- cubic V$_{3}$PdN [Pm$\bar{3}$m]: LDA Poisson's ratio (Voigt–Reuss–Hill average) 0.302, v$_{L}$ (polycrystal) 7.374 km s⁻¹, shear sound speed (polycrystalline) 3.930 km s⁻¹, elastic-constant Debye temperature T$_{D}$ 579.0 K